Computed values

formula & space group & theory & remark & Cr spin moment [μ_B] \\
\hline
orthorhombic chromium monoboride & - & BLYP & - & 0.00 \\
chromous orthosilicate & Fddd & AM05 & it relaxed far from the starting structure & 1.49 \\